First-principles data

r2SCAN meta-GGA predicts that TiMoWO9 in P4mm, tetragonal has a volume of the conventional unit cell of 168.7 Å³ and a number of atoms in the cell of 12.

PET-OMat-S (machine-learned potential) predicts that CsAu2I3 in Cmcm, orthorhombic has a volume of the conventional unit cell of 1040 Å³ and a number of formula units Z of 4.

DFT (PBEsol) gives Ba4Ge in I4/m, tetragonal a volume of the conventional unit cell (Z = 2) of 463.8 Å³ and a volume per atom of 46.38 Å³.

PET-MAD-S 1.6 (machine-learned potential) predicts that MgZnAl in I4mm, tetragonal has a volume of the conventional unit cell of 102.7 Å³ and a number of atoms in the cell of 6.

PET-MAD-S 1.6 (machine-learned potential) gives Ta2AsP in Imm2, orthorhombic a volume of the conventional unit cell of 132.1 Å³ and a number of formula units Z of 2.

r2SCAN meta-GGA gives ReGa4 in P4/mmm a volume of the conventional unit cell (5 atoms) of 92.00 Å³ and a volume per atom of 18.40 Å³.

MS2 gives Cs3SO4H in P-43m, cubic a volume of the conventional unit cell of 214.8 Å³ and a number of atoms in the cell of 9.

DFT (PBEsol) predicts that TiTaAl2 in Cmmm, orthorhombic has a volume of the conventional unit cell of 128.4 Å³, a number of atoms in the cell of 8 and a volume per atom of 16.05 Å³.

optB86b-vdW gives RbReO4 in I-42m, tetragonal a volume of the conventional unit cell of 252.2 Å³ and a number of formula units Z of 2.

r2SCAN meta-GGA gives V2Si in Pnma a volume of the conventional unit cell of 159.6 Å³ and a number of atoms in the cell of 12.

r2SCAN meta-GGA gives Li4Mg3CdAs4 in P-43m, cubic a volume of the conventional unit cell of 237.4 Å³ and a number of formula units Z of 1.

r2SCAN meta-GGA gives K2Cu3RuF12 in C2, monoclinic a volume of the conventional unit cell of 555.8 Å³ and a number of atoms in the cell of 36.

optB88-vdW predicts that L12 FeCu3 (remark: not the ground state) has a volume of the conventional unit cell of 48.26 Å³ and a number of formula units Z of 1.

BLYP predicts that CoN in F-43m, cubic has a volume of the conventional unit cell (Z = 4) of 79.95 Å³ and a volume per atom of 9.994 Å³.

DFT (PBEsol) gives HfTiMoCu in P4mm, tetragonal a volume of the conventional unit cell of 63.69 Å³ and a number of atoms in the cell of 4.

DFT (PBEsol) gives V4MnAl in P4/mmm, tetragonal a volume of the conventional unit cell of 76.85 Å³ and a number of atoms in the cell of 6.